DFT results

Pt2Pd7 [P-62m] was studied in EAM (force field), where its conventional cell volume (Z = 1) equals 134.7 Å³. cubic zirconium oxysulfide was studied in GGA-PBE, where its unit cell volume equals 189.9 Å³ and its number of atoms in the cell equals 12. HfOI2 [R3m] was studied in LDA, where its volume of the unit cell (hexagonal axes) equals 271.6 Å³ and its number of formula units Z equals 3. Bi₃Ni₂CoSc₃ [Imm2, orthorhombic] was studied in r²SCAN, where its volume of the unit cell equals 361.1 Å³, its number of formula units Z equals 2 and its volume per atom equals 20.06 Å³. Sc₂SeS₂ [C2/m, monoclinic] was studied in HSE, where its volume of the unit cell equals 444.6 Å³ and its number of formula units Z equals 4. Within r²SCAN, AgCsBr₂ [Cmcm, orthorhombic] is found to have a volume of the conventional unit cell (Z = 4) of 550.7 Å³. GaInLu₃N₅ [Imm2, orthorhombic] was studied in GGA-PBEsol, where its unit cell volume (Z = 2) equals 245.9 Å³. SnHg₄GeSe₈ [C2, monoclinic] was studied in r²SCAN, where its unit cell volume (28 atoms) equals 787.6 Å³ and its volume per atom equals 28.13 Å³. Pb₁₃Si₃ [P3m1, trigonal] was studied in GGA-PBEsol, where its unit cell volume (Z = 1) equals 579.6 Å³. Cs2MgI3Cl [Immm] was studied in PET-OMAD-S (machine-learned potential), where its volume of the conventional unit cell equals 559.1 Å³ and its number of atoms in the cell equals 14. Within rev-vdW-DF2, Ac2BiI2 [P-3m1] is found to have a cell volume V (Z = 1) of 216.7 Å³ and a volume per atom of 43.34 Å³. Within GGA-PBEsol, AlGa₂P₂As [Imm2, orthorhombic] is found to have a unit cell volume (12 atoms) of 252.4 Å³.